Calculated properties

| formula | symmetry | system | method | remark | result |
|---|---|---|---|---|---|
| N-terminated diamond(100) covered by TaB | - | - | r²SCAN with HSE06 band edges | this method failed its lab check | barrier height ΦBn 3.57 eV; barrier height ΦBp 1.73 eV |
| Sr2CuZn | R3m, #160 | - | HSE06+D3(BJ) | - | atomic volume 31.2 Å3/atom |
| C3Te8 | P-1, #2 | P = 1 GPa | HISS+SOC | - | computed minimum direct energy gap 0.954 eV |
| LiCdAlTe3 | C222 | - | r²SCAN+rVV10 | - | bulk modulus K 36 GPa |
| Sc2Pt4GaAl | P4/mmm, #123 | - | DFT (r2SCAN) | - | imaginary part of the interband dielectric function at 0.5 eV 58; imaginary part of the interband dielectric function at 0.75 eV 52; imaginary part of the interband dielectric function at 1 eV 51; imaginary part of the interband dielectric function at 1.25 eV 23; imaginary part of the interband dielectric function at 1.5 eV 11; imaginary part of the interband dielectric function at 2 eV 4.8 |
| La2NiCu | Amm2, #38 | - | DFT (r2SCAN) | - | EFG tensor eigenvalue Vzz for Ni 4.08 ×10²¹ V/m²; EFG asymmetry parameter η at the Ni site 0.83; size of the Ni NMR quadrupolar coupling CQ 16.0 MHz; highest-frequency Ni NQR line 8.87 MHz; EFG tensor eigenvalue Vzz for Cu 5.02 ×10²¹ V/m²; EFG asymmetry parameter η at the Cu site 0.74 |
| Cu3In3O8 | P21/c, #14 | - | hybrid DFT (HSE06) | - | largest absolute integrated magnetization in any Cu atomic sphere 0.70 μ_B |
| PtTeCl2 | P-1, #2 | - | vdW-DF2 | doubtful | directionally averaged hole effective mass (harmonic mean) 1.510 mₑ |